DFT results

We ran DFT-r2SCAN on KBaAgSnTe4 in I222 and found that its unit-cell volume is 545.4 Å³ and its number of atoms in the cell is 16.